Calculated properties

PBE run on Ag₅B₂Lu₂Mn (#127) finished: cell volume (20 atoms) = 333.0 Å³
SevenNet-0 (machine-learned potential) run on tetragonal PdO (P42/mmc) finished: cell volume (Z = 2) = 52.31 Å³
PBE run on ordered KCl₀.₅Br₀.₅ (#123) finished: cell volume (4 atoms) = 122.3 Å³, volume per atom = 30.59 Å³
PBEsol run on AcLuO₃ (#8) (remark: doubtful: the cell's symmetry or starting geometry may have kept it from a lower structure) finished: cell volume = 152.5 Å³, number of formula units Z = 2
r²SCAN run on Cs₂F₇Np₂O₄P (#14) finished: cell volume (64 atoms) = 1053 Å³, volume per atom = 16.45 Å³
r²SCAN run on Sr23Si8TeO40 (P2) finished: cell volume = 1053 Å³, number of atoms in the cell = 72
PBEsol run on wurtzite indium(III) phosphide finished: cell volume (4 atoms) = 101.5 Å³, volume per atom = 25.37 Å³
r2SCAN+SOC run on Ga₆RhSr (#123) finished: cell volume (8 atoms) = 152.9 Å³, volume per atom = 19.11 Å³
r²SCAN run on Li3MnH5 (P4/mbm) finished: cell volume (18 atoms) = 145.6 Å³, volume per atom = 8.090 Å³
PBEsol run on Mg3Hg3S4Te2 (P3m1) finished: cell volume = 323.0 Å³, number of formula units Z = 1
PBEsol run on TaCoIr (Pmmm) finished: cell volume (Z = 4) = 165.5 Å³
HSE06 run on Ba2Ag2S2Se (C2/m) finished: cell volume = 406.6 Å³, number of atoms in the cell = 14, volume per atom = 29.04 Å³
PET-OMat-S+D3(BJ) (machine-learned potential) run on CuPt-ordered InP₀.₅As₀.₅ finished: cell volume (hexagonal axes, 12 atoms) = 324.6 Å³, volume per atom = 27.05 Å³
PBEsol run on Cl₃Mg₃P (#221) finished: cell volume (7 atoms) = 139.7 Å³
r2SCAN+rVV10 run on Ag₃F₈Sb (#21) finished: cell volume = 396.7 Å³, number of atoms in the cell = 24
LDA run on CaSe₆Sr (#81) finished: cell volume = 183.0 Å³, number of formula units Z = 1
AM05 run on Hf₄Ta₃ (#44) finished: cell volume = 276.6 Å³, number of atoms in the cell = 14
PET-OMAD-S+D3(BJ) (machine-learned potential) run on Hf₃Pb₄S₁₂Zr (#6) finished: cell volume = 426.6 Å³, number of atoms in the cell = 20
PBE run on rock-salt ZrC (Fm-3m) finished: cell volume (8 atoms) = 105.2 Å³
r2SCAN+D3(BJ) run on Al₄S₃Se₃ (#8) finished: cell volume = 422.8 Å³, number of formula units Z = 2
HSE06 run on AgCuInS₄Tl (#82) finished: cell volume = 375.3 Å³, number of atoms in the cell = 16, volume per atom = 23.46 Å³
r²SCAN run on O₁₂YZr₅ (#1) finished: cell volume = 212.2 Å³, number of atoms in the cell = 18
r²SCAN run on Al₄As₅Ga₂P (#156) finished: cell volume = 269.1 Å³, number of formula units Z = 1
PBE run on C₂TaTi (#123) finished: cell volume = 42.69 Å³, number of formula units Z = 1, volume per atom = 10.67 Å³
PET-OMat-S (machine-learned potential) run on InN₄Sc₃ (#221) finished: cell volume = 95.52 Å³, number of formula units Z = 1, volume per atom = 11.94 Å³
r²SCAN run on CNbZr₂ (#187) finished: cell volume (8 atoms) = 140.2 Å³, volume per atom = 17.52 Å³
r²SCAN run on ScTiCo (P-62m) finished: cell volume (Z = 3) = 147.4 Å³
HSE06 run on Ba₄C₄F₂MgN₈ (#82) finished: cell volume = 678.7 Å³, number of atoms in the cell = 38, volume per atom = 17.86 Å³
r2SCAN+rVV10 run on CLaO₇Re (#14) finished: cell volume (Z = 4) = 620.4 Å³, volume per atom = 15.51 Å³
PBE run on TaCl4 (C2/m) finished: cell volume = 631.4 Å³, number of formula units Z = 4
OFR2 run on Al₃InP₂Sb₂ (#8) finished: cell volume = 409.0 Å³, number of atoms in the cell = 16, volume per atom = 25.56 Å³
r2SCAN+D3(BJ)+SOC run on Mo₃NbS₂Se₆ (#156) finished: cell volume = 241.8 Å³, number of formula units Z = 1